{"formula": "shandite-type Pd3Tl2S2", "xc": "r2SCAN", "conventional cell volume (hexagonal axes) [Å³]": 424.4, "number of formula units Z": 3, "volume per atom [Å³]": 20.21}